Calculated properties

Hf2CrAuC (space group P4/mmm) (at 4 GPa) was studied in r2SCAN+SOC, where its average DOS within approximately ±0.2 eV of the Fermi level equals 0.557 states/eV per atom.

Within r2SCAN+U+rVV10 shifted to the HSE06 gap, WICl3 (space group C2/m) is found to have a static index of refraction (electronic only) of 2.30, an ε_inf of 5.27, a refractive index at 589 nm of 2.26, an optical anisotropy Δn in the long-wavelength limit of 0.220, an optical birefringence at 589 nm of 0.465 and an E_onset (direct absorption, α = 1/μm) of 1.32 eV.

GaAs was studied in r²SCAN, where its density equals 5.27 g/cc, its energy relative to competing phases equals -450 meV/atom and its cohesive energy per atom equals 3.30 eV per atom. When GaAs (F-43m) is measured, the density is 5.32 g/cm³ (zincblende, 300 K) and the cohesive energy is 3.25 eV per atom (zincblende).

Within r²SCAN, La3Ag5Al6 (space group Pmmn) is found to have an electronic DOS at the Fermi energy of 0.50 per eV per atom.